Within r²SCAN, orthorhombic HfSi3O8 (Immm) is found to have a unit cell volume (Z = 2) of 215.8 Å³.

Within MACE-MPA-0 (machine-learned potential), orthorhombic PdMoWSi3 (Amm2) is found to have a unit cell volume (Z = 2) of 168.1 Å³.

Within r²SCAN, cubic Bi4Ba3RbO12 (Im-3m) is found to have a unit cell volume (Z = 2) of 650.8 Å³ and a volume per atom of 16.27 Å³.

tetragonal Ga2NAs (P-4m2) was studied in PBEsol, where its unit cell volume (Z = 1) equals 65.63 Å³.

tetragonal LuYLi2S4 (I-4m2) was studied in r²SCAN, where its unit cell volume (Z = 2) equals 320.7 Å³.

Within r²SCAN+rVV10, trigonal CaSr2S3 (P-3m1) is found to have a unit cell volume of 154.3 Å³ and a number of atoms in the cell of 6.

Within r²SCAN+rVV10, La4H9 (I4/mmm) is found to have a unit cell volume of 355.2 Å³, a number of atoms in the cell of 26 and a volume per atom of 13.66 Å³.

Within r²SCAN, trigonal Nd2O2S (P-3m1) is found to have a unit cell volume of 93.35 Å³ and a number of atoms in the cell of 5.

monoclinic NH3SO2 (C2) was studied in r²SCAN+D4, where its unit cell volume (28 atoms) equals 282.5 Å³ and its volume per atom equals 10.09 Å³.

SnGeSi4O12 (C2) was studied in PBEsol, where its unit cell volume equals 489.0 Å³, its number of formula units Z equals 2 and its volume per atom equals 13.58 Å³.

Within r²SCAN, trigonal Nb8BaO14 (P-3m1) is found to have a unit cell volume of 284.1 Å³, a number of atoms in the cell of 23 and a volume per atom of 12.35 Å³.

tetragonal PdMgLi (P4/nmm) was studied in r²SCAN, where its unit cell volume (Z = 2) equals 98.76 Å³.

KYO2 (R-3m) was studied in LDA, where its unit cell volume (hexagonal axes) equals 180.7 Å³, its number of atoms in the cell equals 12 and its volume per atom equals 15.06 Å³.

triclinic RhAg2NaF8 (P-1) was studied in r²SCAN, where its unit cell volume (Z = 1) equals 175.4 Å³ and its volume per atom equals 14.62 Å³.

orthorhombic TiSi (Cmmm) was studied in PET-OMat-S (machine-learned potential), where its unit cell volume (4 atoms) equals 58.48 Å³.

trigonal Al4NP3 (P3m1) was studied in GFN1-xTB (tight binding), where its unit cell volume equals 155.2 Å³, its number of atoms in the cell equals 8 and its volume per atom equals 19.40 Å³.

Within r²SCAN, monoclinic Al9KO14 (P21/c) is found to have a unit cell volume of 518.9 Å³ and a number of atoms in the cell of 48.

monoclinic CaSrBa2SeS3 (Pm) was studied in PET-MAD-S 1.6 (machine-learned potential), where its unit cell volume equals 239.0 Å³ and its number of formula units Z equals 1.

Within PBEsol, NiPdIn4 (P4/mmm) is found to have a unit cell volume (6 atoms) of 121.8 Å³.

monoclinic Al3CuNiPdZr2Hf (Pm) was studied in HSE06, where its unit cell volume (9 atoms) equals 149.2 Å³.

monoclinic Si2SeS3 (C2) was studied in PBE, where its unit cell volume equals 290.7 Å³, its number of atoms in the cell equals 12 and its volume per atom equals 24.23 Å³.

Within PET-OMAD-S (machine-learned potential), monoclinic SnPdAg2 (P21/m) is found to have a unit cell volume of 137.5 Å³ and a number of formula units Z of 2.

Within r²SCAN+rVV10, triclinic C32H16Cl2N8Sn (P-1) is found to have a unit cell volume (59 atoms) of 634.8 Å³ and a volume per atom of 10.76 Å³.

beta-brass (ZnCu) (Pm-3m) was studied in r²SCAN, where its unit cell volume (Z = 1) equals 25.07 Å³ and its volume per atom equals 12.53 Å³.

rhombohedral MnTi6Hf2B18 (R-3m) was studied in r²SCAN, where its unit cell volume (hexagonal axes, Z = 3) equals 716.0 Å³.

Within PBEsol, trigonal Mg2BaPAs (P3m1) is found to have a unit cell volume of 127.5 Å³ and a number of atoms in the cell of 5.

monoclinic TiHf2ZrO8 (Pm) was studied in PBE, where its unit cell volume equals 237.7 Å³ and its number of formula units Z equals 1.

Within r²SCAN, monoclinic GaSrBO4 (Cc) is found to have a unit cell volume of 337.1 Å³ and a number of atoms in the cell of 28.

Within PBE+U, rhombohedral VLaO3 (R-3m) is found to have a unit cell volume (hexagonal axes) of 183.3 Å³ and a number of formula units Z of 3.

Within r²SCAN, Mn4CoNi3Ge4 (Pm) is found to have a unit cell volume (12 atoms) of 159.5 Å³ and a volume per atom of 13.29 Å³.

Within r²SCAN, MgPtSn (P63mc) is found to have a unit cell volume (Z = 2) of 120.1 Å³.

cubic GeSe (P213) was studied in r²SCAN+rVV10, where its unit cell volume equals 188.5 Å³ and its number of formula units Z equals 4.